Within SCAN, Sc3O (space group P-3m1, no. 164) is found to have a unit cell volume of 443.3 Å³, a number of atoms in the cell of 24 and a volume per atom of 18.47 Å³. Within PBEsol, LaIrSi3 (space group I4mm, no. 107) is found to have a unit cell volume of 177.8 Å³, a number of atoms in the cell of 10 and a volume per atom of 17.78 Å³. SrPt2 (space group Fd-3m, no. 227) was studied in PBE, where its unit cell volume equals 490.8 Å³ and its number of formula units Z equals 8. Within HSE06, SrLaMgTaO6 (space group P21, no. 4) is found to have a unit cell volume (20 atoms) of 253.8 Å³ and a volume per atom of 12.69 Å³. Fe2OF4 (space group Amm2, no. 38) was studied in r²SCAN+U, where its unit cell volume equals 187.2 Å³, its number of formula units Z equals 2 and its volume per atom equals 13.37 Å³. SrRuTeO6 (space group P312) was studied in SevenNet-l3i5 (machine-learned potential), where its unit cell volume (Z = 1) equals 131.9 Å³ and its volume per atom equals 14.65 Å³. Within PET-OMat-S (machine-learned potential), Pb2GeSn (space group P3m1, no. 156) is found to have a unit cell volume (8 atoms) of 294.0 Å³. TiCr3Te8 (space group R-3m) was studied in r²SCAN+rVV10, where its unit cell volume (hexagonal axes) equals 975.2 Å³ and its number of formula units Z equals 3. cubic rubidium lead bromide (space group Pm-3m, no. 221) was studied in TPSS, where its unit cell volume equals 212.7 Å³, its number of atoms in the cell equals 5 and its volume per atom equals 42.54 Å³. Within r2SCAN, Nb2Ru3Co3 (space group P-4m2, no. 115) is found to have a unit cell volume (Z = 1) of 105.5 Å³. Ca4Ta2O9 (space group P-3c1) was studied in HSE06, where its unit cell volume (Z = 2) equals 404.7 Å³. CrSbF6 (space group R-3, no. 148) was studied in r2SCAN, where its unit cell volume (hexagonal axes) equals 340.2 Å³ and its number of formula units Z equals 3. Al2S3 (aluminium sulfide) (space group Cm, no. 8) was studied in PET-MAD-S 1.6+D3(BJ) (machine-learned potential), where its unit cell volume equals 194.6 Å³, its number of atoms in the cell equals 10 and its volume per atom equals 19.46 Å³. SrNi3O6 (space group C2/m, no. 12) was studied in r²SCAN+rVV10, where its unit cell volume equals 240.6 Å³ and its number of atoms in the cell equals 20. Within r²SCAN+rVV10, KBa2In3Br8 (space group P1, no. 1) is found to have a unit cell volume (Z = 1) of 469.0 Å³. Within rev-vdW-DF2, SnGe3SSe3 (space group Pm, no. 6) is found to have a unit cell volume (8 atoms) of 190.9 Å³ and a volume per atom of 23.86 Å³. SrMn2O4 (space group Pmmn, no. 59) was studied in r²SCAN+U, where its unit cell volume equals 372.4 Å³ and its number of atoms in the cell equals 28. Within r2SCAN, V3Pd6ZnCd2 (space group Cmmm, no. 65) (remark: doubtful: the cells may be in different spin or electronic states, so their differences needn't come from the stated change) is found to have a unit cell volume of 364.9 Å³ and a number of formula units Z of 2. PtNi3 (space group R-3m) was studied in MACE-MPA-0 (machine-learned potential), where its unit cell volume (hexagonal axes, Z = 3) equals 146.5 Å³. Within r²SCAN+rVV10, BaSr2CaTe4 (space group P2/m, no. 10) is found to have a unit cell volume of 299.0 Å³ and a number of formula units Z of 1. LiZn (space group P4/mmm, no. 123) was studied in MACE-MPA-0 (machine-learned potential), where its unit cell volume (Z = 1) equals 29.41 Å³. Sc3V2F15 (space group P2/m) was studied in r²SCAN+U, where its unit cell volume (20 atoms) equals 324.2 Å³. Cr2CoGa (space group Fm-3m) was studied in optB86b-vdW, where its unit cell volume equals 197.7 Å³, its number of atoms in the cell equals 16 and its volume per atom equals 12.35 Å³. Within PET-OMat-S (machine-learned potential), pyrite-type copper diselenide is found to have a unit cell volume of 232.9 Å³, a number of atoms in the cell of 12 and a volume per atom of 19.41 Å³.